{"compound": "Ag3In3Sn2", "space_group": "Pmm2, #25", "method": "PET-OMAD-S (machine-learned potential)", "unit cell volume (Z = 1) [Å³]": 178.4, "volume per atom [Å³]": 22.30}